DFT results

compound & space group & functional & remark & result \\
\hline
AgCuFeO4 & C2/m & r2SCAN+SOC & - & magnetic anisotropy constant 1.44 MJ/m³; magnetic anisotropy energy 0.74 meV per magnetic atom \\
CrNa3O8 & I-42m, no. 121 & DFT-HSE06 & - & net magnetic moment 0.08 μB per atom \\
Al2O3(11-23) [R-3c] with a Ba4Sb2O(001) [I4/mmm] overlayer & - & r2SCAN+rVV10 with HSE06 band edges & - & valence offset (film less substrate) 4.40 eV; conduction offset (film less substrate) -2.84 eV \\
NaCs2As7 & P21/c, no. 14 & r2SCAN+rVV10 & - & mean Bader basin volume (Cs) 40.4 Å³; mean Bader basin volume (Na) 10.8 Å³; mean Bader basin volume (As) 33.2 Å³ \\
CsInC2O6 & R-3, no. 148 & DFT-r2SCAN & - & electrons per atom (filled shells, Cs 5p) 6.0; band centre from the valence band top (filled shells, Cs 5p) -6.24 eV; electrons per atom (filled shells, In 5s) 0.5; band centre from the valence band top (filled shells, In 5s) -6.77 eV; electrons per atom (filled shells, In 5p) 0.8; band centre from the valence band top (filled shells, In 5p) -5.63 eV \\
Nb6Sr14O29 & P1, no. 1 & r2SCAN+rVV10 & - & net magnetic moment 0.00 μB per atom \\
TcCa3O6 & R-3, no. 148 & DFT-r2SCAN & - & other spins edge below the valence band top 1.53 eV; other spins edge above the conduction band bottom 0.40 eV \\
Ba6Bi2SbAt3 & C2/m & r2SCAN+rVV10 & - & nearest neighbours (Ba–Sb) 3.43 Å; nearest neighbours (Ba–Bi) 3.47 Å; nearest neighbours (Ba–At) 3.78 Å \\
LuLaP2 & R-3m, no. 166 & PET-OMAD-S (machine-learned potential) & without LO-TO splitting & highest zone-center phonon frequency 262 cm⁻¹ \\
La6O5N & C2/m & DFT-r2SCAN & - & plasma frequency 5.74 eV; rms Fermi velocity 7.33 ×10⁵ m/s; resistivity times mean free path 11.3 ×10⁻¹⁶ Ω m²; lowest plasma frequency 5.52 eV; highest plasma frequency 5.88 eV; resistivity times mean free path along best axis 10.9 ×10⁻¹⁶ Ω m² \\
SnVO4 & C2/m & DFT-r2SCAN & - & formation energy -1.74 eV per atom \\
(101)-oriented Ba2Si5N8 surface & Pmn21, no. 31 & DFT-r2SCAN & may be polar & surface energy 1.97 J/m² \\
Sc5O7 & C2/m & DFT-PBEsol & - & volume 10.8 Å³ per atom \\
C4H8BNaO4 & C2/c & r2SCAN+rVV10 & - & quadrupole coupling size (B) 0.628 MHz; highest NQR line (B) 0.314 MHz \\
InAuRa2O4 & P4/mmm, no. 123 & r2SCAN+D3(BJ) & - & calculated smallest direct gap 2.078 eV \\
Ca2Pd4P3 & I-4m2 & DFT-r2SCAN & - & interband ε2 (3 eV) 9.9; interband ε2 (5 eV) 5.0 \\